First-principles data

| Crystal | Space group | Case | Method | Remark | Result | expt. |
|---|---|---|---|---|---|---|
| lutetium titanate | P2_1 | - | r2SCAN meta-GGA | - | a-axis electron effective mass 2.7 m_0; effective electron mass in the b direction 6.1 m_0 | - |
| Ba3Ni4Ga4 | I-43m | - | r2SCAN meta-GGA | - | interband ε2 at 0.5 eV 52; interband ε2 at 0.75 eV 49; interband ε2 at 1 eV 23; interband ε2 at 1.25 eV 23; interband ε2 at 1.5 eV 25; interband ε2 at 2 eV 19 | - |
| SiBCNH3Cl5 | P2_1/m | - | r2SCAN+rVV10 | - | E_f -0.93 eV per atom | - |
| Co2NiSi3 | P-3m1 | (11-20) surface, 7.8 Å film | DFT-LDA | - | D(E) averaged from about 0.2 eV below to about 0.2 eV above EF 0.668 states/eV per atom | - |
| Ti6GaC | R-3 | - | MACE-MPA-0 (machine-learned potential) | - | lowest ω_opt(Γ) (< 0 if imaginary) 92.95 cm^-1 | - |
| Mg7Pd2In2 | Immm | - | r2SCAN meta-GGA | - | absorption cross section per unit volume of a small sphere in water from 400 to 700 nm 11 μm²/μm³; absorption cross section per unit volume of a small sphere in water from 700 to 1350 nm 4.5 μm²/μm³ | - |
| Cs2NaAsBr2Cl4 | I4/mmm | - | MACE-MPA-0 (machine-learned potential) | - | cell volume per atom 32.4 Å³/atom | - |
| C3H7NO7Zn | P2_12_12_1 | - | r2SCAN+rVV10 | - | Zn NQCC (absolute value) 4.74 MHz; highest Zn NQR frequency 1.26 MHz | - |
| BaCrAsO6 | P312 | at 600 K | r2SCAN+U | - | κ_lat 2.6 W m⁻¹ K⁻¹; phonon thermal conductivity of the isotopically pure crystal 2.6 W m⁻¹ K⁻¹; lattice thermal conductivity at a crystallite size of 100 nm 2.3 W m⁻¹ K⁻¹; lattice thermal diffusivity 0.95 mm²/s; constant-volume heat capacity 2.78 MJ/(m³ K); heat-capacity-weighted anharmonic phonon linewidth as a percentage of frequency 5.3 | - |
| Y4Si2O7S3 | I4_1/amd | N-on-S substitution, site (0.35, 0, 0), multiplicity 16, Wyckoff letter f | r2SCAN with HSE06 band edges | - | ZPL of the conduction-band-to-defect transition (initial charge state 0) 2.70 eV; reorganisation energy λ for electron capture by a centre of charge 0 0.98 eV; ⟨ħω⟩ (e⁻ capture, initial q = 0) 35 meV; lower limit of the Huang-Rhys parameter for electron capture at q = 0 28.2; classical electron capture barrier ΔEb (initial charge 0) 0.75 eV; PL band maximum ħω_max for radiative capture of a CBM electron in charge state 0 1.71 eV | - |
| rock-salt TbAs(100)/tetragonal HfO2(001) | - | - | r2SCAN+rVV10 | this method failed a lab check: work of separation | work of interfacial separation 0.82 J/m² | - |
| (NH4)2K10NaZn6RhF28 | P1 | - | r2SCAN+rVV10 | - | energy relative to the most stable decomposition products 33 meV/atom | - |
| RuGe2 | C2/m | uniaxial strain ∥ [100]: -0.5% | PET-MAD-S 1.6 (machine-learned potential) | - | ΔE vs. the undeformed cell 0.286 meV/atom; uniaxial normal stress (compression negative) -1.196 GPa | - |
| ZnGa4Sb4Te | R3m | - | r2SCAN meta-GGA | - | ion-clamped dielectric constant (r²SCAN) 13.60 | - |
| ZrTi2Ru | Immm | - | r2SCAN meta-GGA | - | avg. Bader charge (Zr) 0.92 e; avg. Bader charge (Ti) 0.66 e; avg. Bader charge (Ru) -2.24 e | - |
| tribarium tungstate | P-1 | - | r2SCAN meta-GGA | - | NLO coefficient d_powder 0.00 pm/V; maximum SHG coefficient d for parallel pump and harmonic polarizations 0.00 pm/V | - |
| C15H15N3O2S | P-1 | - | r2SCAN+rVV10 | - | S-site Vzz 21.6 ×10²¹ V/m²; η of the EFG at S 0.51; S NQCC (absolute value) 36.3 MHz; highest S NQR frequency 18.9 MHz | - |
| Mg2Ga9Al | P4/mmm | Zn substituting for Ga (site 1 of 4), 1 in 18 | DFT-LDA | doubtful: it includes the strain energy of another functional's geometry | substitutional energy 0.04 eV | - |
| Na6AlF12 | R-3 | - | r2SCAN meta-GGA | - | shortest Al–F bond length 1.82 Å; F–F nearest-neighbor distance 1.98 Å; shortest Na–F bond length 2.24 Å | - |
| Y2PtZn | Amm2 | - | r2SCAN meta-GGA | - | free-carrier plasma energy without interband screening 3.61 eV; minimum Drude plasma frequency over polarization directions 2.95 eV; lowest bulk plasmon energy 12.71 eV; localised surface plasmon Q factor (−ε1/ε2) for 633 nm light 0.69; percentage of solar radiation absorbed by an opaque slab 38 %; daylight transmission at 10 nm thickness 39 % | - |
| Sr2HgSn | P4/mmm | - | PET-MAD-S 1.6 (machine-learned potential) | - | cell volume per atom 31.8 Å³/atom | - |
| ScCoSn3 | Cmmm | - | r2SCAN meta-GGA | - | intensity reflection coefficient at 450 nm 52 %; intensity reflection coefficient at 550 nm 50 %; intensity reflection coefficient at 633 nm 53 %; intensity reflection coefficient at 650 nm 53 % | - |
| MgZnAl4 | Pmmm | - | r2SCAN meta-GGA | - | E_f 0.04 eV per atom | - |
| BaCeTi2O5 | P4/mmm | - | r2SCAN+U | - | Ba-site Vzz 5.27 ×10²¹ V/m²; η of the EFG at Ba 0.00; Ba NQCC (absolute value) 30.1 MHz; highest Ba NQR frequency 15.0 MHz; Ti-site Vzz 2.68 ×10²¹ V/m²; η of the EFG at Ti 0.00 | - |
| PrCd3P3 | P6_3/mmc | - | r2SCAN meta-GGA | - | elastic constant C11 136 GPa; elastic constant C12 52.9 GPa; elastic constant C13 32.3 GPa; elastic constant C33 111 GPa; elastic constant C44 26.0 GPa | - |
| K3Sc2InTe6 | C2/m | - | r2SCAN+rVV10 | - | convex hull distance ΔE_hull 50 meV/atom; cohesive energy (E_coh) 3.64 eV per atom; mass density 4.62 g/cm³; DFT+SOC formation energy -1.227 eV per atom | - |
| BiWSbO6 | C2 | - | HSE06 hybrid DFT | - | calculated Eg (direct) 3.37 eV; calculated SOC-corrected band gap 2.95 eV; calculated spin-orbit-corrected direct band-gap energy 3.22 eV | - |
| chromium monogermanide | P2_13 | temp. 600 K | r2SCAN meta-GGA | - | 100 × F_cubic/F_harmonic at classical thermal displacements 29; percent 4-phonon contribution to τ⁻¹ of heat-carrying phonons 12; 100 × κC/(κP + κC) 12 | - |
| PbTi2SnO6 | Amm2 | - | HSE06 hybrid DFT | - | calculated Eg (direct) 2.48 eV | - |
| LaFCl2 | P6_3/mmc | -0.8% (0001) biaxial strain | SevenNet-l3i5+D3(BJ) (machine-learned potential) | - | cell volume per atom 23.5 Å³/atom | - |
| TiTa3Mn8 | P3m1 | - | r2SCAN meta-GGA | - | titanium 3d density of states at the Fermi energy per eV per titanium atom 0.94; tantalum 5d density of states at the Fermi energy per eV per tantalum atom 0.91; manganese 3d density of states at the Fermi energy per eV per manganese atom 0.54 | - |
| geikielite (MgTiO3) | R-3 | - | Boltzmann equation in r2SCAN | - | fraction of the phonon thermal conductivity carried by interband tunneling at 300 K (r2SCAN BTE) 4.69 %; ratio of largest to smallest principal lattice thermal conductivity at 300 K from the phonon Boltzmann equation at the r²SCAN level 1.08; minimum over directions of the lattice thermal conductivity κl at 300 K from r2SCAN Boltzmann transport 11.35 W m⁻¹ K⁻¹; average relative linewidth ⟨Γ/ω⟩ at 300 K from the r2SCAN phonon Boltzmann equation 1.77 %; r2SCAN direction-averaged lattice thermal conductivity κL at 300 K 11.98 W m⁻¹ K⁻¹ | thermal conductivity = 6.7 W/(m K) (ceramic, 298 K, 1.7% porosity) |